[r2SCAN+U] Ac2MgFeO6 in C2/m: Curie temperature = 11 K, mean field temperature = 21 K, Curie Weiss temperature = 21 K, magnon bandwidth = 9.2 meV, spin wave stiffness = 5.4 meV Å², exchange stiffness = 0.07 pJ/m
[r²SCAN] Sr2RhHfO6 in C2/m: Curie temperature = 245 K, mean field temperature = 317 K, Curie Weiss temperature = 317 K, magnon bandwidth = 227 meV
[r2SCAN+U] V4OF11 in P1: Curie temperature = 47 K, mean field temperature = 210 K, Curie Weiss temperature = 111 K, magnon bandwidth = 164 meV, spin wave stiffness = 41 meV Å², exchange stiffness = 0.57 pJ/m
[r2SCAN+U+rVV10] Cs2NiBr5 in I4mm: Curie temperature = 74 K, mean field temperature = 95 K, Curie Weiss temperature = 95 K, magnon bandwidth = 94 meV, spin wave stiffness = 433 meV Å², exchange stiffness = 0.60 pJ/m
[r2SCAN+U] K2CuCl4·2H2O in P42/mnm: Curie temperature = 2.4 K, mean field temperature = 3.1 K, Curie Weiss temperature = 3.1 K, magnon bandwidth = 2.8 meV, spin wave stiffness = 12 meV Å², exchange stiffness = 0.02 pJ/m [measured: Curie temperature 0.877 K, Curie-Weiss temperature 1.2 K]
[r²SCAN] Rb2K2F5 in Cmce: Curie temperature = 16 K, mean field temperature = 195 K, Curie Weiss temperature = 195 K, magnon bandwidth = 794 meV
[r²SCAN] Sc4PdAl in F-43m: Curie temperature = 68 K, mean field temperature = 82 K, Curie Weiss temperature = 81 K, magnon bandwidth = 171 meV
[r²SCAN] La2Mg4CoPd in Amm2: Curie temperature = 197 K, mean field temperature = 277 K, Curie Weiss temperature = 277 K, magnon bandwidth = 178 meV
[r²SCAN] AgNi6S8 in R-3: Curie temperature = 79 K, mean field temperature = 101 K, Curie Weiss temperature = 101 K, magnon bandwidth = 208 meV
[r2SCAN+U+rVV10] NaLiMoBr6 in P-31c: Curie temperature = 35 K, mean field temperature = 45 K, Curie Weiss temperature = 45 K, magnon bandwidth = 16 meV, spin wave stiffness = 93 meV Å², exchange stiffness = 0.30 pJ/m
[r2SCAN+U] ZnCr2VO6 in P1: Curie temperature = 47 K, mean field temperature = 97 K, Curie Weiss temperature = 72 K, magnon bandwidth = 65 meV, spin wave stiffness = 21 meV Å², exchange stiffness = 0.60 pJ/m
[r²SCAN] V5Mn3 in P4/mmm: Curie temperature = 1410 K, mean field temperature = 2610 K, Curie Weiss temperature = -6130 K, magnon bandwidth = 927 meV